When La2MgCu (P4/mmm) is calculated with r2SCAN, the shortest La–Cu distance is 3.13 Å and the shortest La–Mg distance is 3.49 Å. When Tl2BaSnTe4 (I-42m) is calculated with r2SCAN+rVV10, the shortest Sn–Te distance is 2.80 Å, the shortest Tl–Te distance is 3.37 Å and the shortest Ba–Te distance is 3.45 Å. We ran r2SCAN on CoRu3Ir12 (P4/mmm) and found that its shortest Ru–Ir distance is 2.67 Å, its shortest Co–Ir distance is 2.69 Å and its NN Ir–Ir separation is 2.69 Å. When K2SrNp2O7 (I4/mmm) is calculated with r2SCAN+U, the shortest Np–O distance is 1.96 Å, the shortest K–O distance is 2.64 Å and the shortest Sr–O distance is 2.86 Å. We ran r2SCAN on Ta2TeSe2 (P21/m) and found that its shortest Ta–Se distance is 2.54 Å and its shortest Ta–Te distance is 2.89 Å. When Zr5Sn2Si2 (Cmce) is calculated with r2SCAN, the NN Si–Si separation is 2.52 Å, the shortest Zr–Si distance is 2.75 Å and the shortest Zr–Sn distance is 2.93 Å. We ran r2SCAN on Ca3SiO4Cl2 (P21/c) and found that its shortest Si–O distance is 1.62 Å, its shortest Ca–O distance is 2.22 Å and its shortest Ca–Cl distance is 2.77 Å. When Y8PTe4S3 (R-3m) is calculated with r2SCAN+rVV10, the shortest Y–P distance is 2.74 Å, the shortest Y–S distance is 2.75 Å and the shortest Y–Te distance is 3.11 Å. When HfZr2Co (Pnma) is calculated with r2SCAN, the shortest Hf–Co distance is 2.52 Å and the shortest Zr–Co distance is 2.55 Å. When C16H12F4N2 (P21/c) is calculated with r2SCAN+rVV10, the shortest C–H distance is 1.08 Å, the shortest C–N distance is 1.27 Å, the shortest C–F distance is 1.34 Å and the NN C–C separation is 1.38 Å. We ran r2SCAN+rVV10 on wurtzite indium antimonide and found that its shortest In–Sb distance is 2.82 Å. We ran r2SCAN on Zr2Rh4Ir2B (I4/mmm) and found that its shortest Ir–B distance is 2.06 Å, its shortest Rh–B distance is 2.07 Å and its shortest Zr–Rh distance is 2.84 Å. We ran r2SCAN on Y4AlSi4 (C2/m) and found that its NN Si–Si separation is 2.44 Å, its shortest Al–Si distance is 2.66 Å and its shortest Y–Si distance is 2.95 Å. We ran r2SCAN+U on CaCuAs2O7 (P21/c) and found that its shortest As–O distance is 1.66 Å, its shortest Cu–O distance is 1.94 Å and its shortest Ca–O distance is 2.34 Å. We ran r2SCAN on ZrTaW4 (F-43m) and found that its NN W–W separation is 2.66 Å, its shortest Ta–W distance is 3.13 Å and its shortest Zr–W distance is 3.13 Å. When Ca2Pt5Au5 (Pmmm) is calculated with r2SCAN, the NN Pt–Pt separation is 2.69 Å, the shortest Pt–Au distance is 2.74 Å and the shortest Ca–Au distance is 3.06 Å. When LuAcSe2 (R-3m) is calculated with r2SCAN+rVV10, the shortest Lu–Se distance is 2.80 Å and the shortest Ac–Se distance is 3.19 Å. We ran r2SCAN+rVV10 on RbTl2InCl6 (R-3) and found that its shortest In–Cl distance is 2.52 Å, its shortest Rb–Cl distance is 3.17 Å and its shortest Tl–Cl distance is 3.21 Å. We ran r2SCAN on Sr3Mg7In4 (C2/m) and found that its shortest Mg–In distance is 2.93 Å and its shortest Sr–In distance is 3.44 Å. We ran r2SCAN on Ag5Zn (P-62m) and found that its NN Ag–Ag separation is 2.82 Å and its shortest Ag–Zn distance is 2.85 Å. When Sr4Zn3Sb8 (I-42m) is calculated with r2SCAN+rVV10, the shortest Zn–Sb distance is 2.69 Å, the NN Sb–Sb separation is 3.08 Å and the shortest Sr–Sb distance is 3.34 Å. We ran r2SCAN on La2YAu (Imm2) and found that its shortest Y–Au distance is 2.93 Å and its shortest La–Au distance is 3.21 Å. We ran r2SCAN on zinc iodate (P21) and found that its shortest I–O distance is 1.82 Å and its shortest Zn–O distance is 2.05 Å. When HfPdZn (P-62m) is calculated with r2SCAN, the shortest Pd–Zn distance is 2.58 Å and the shortest Hf–Pd distance is 2.78 Å.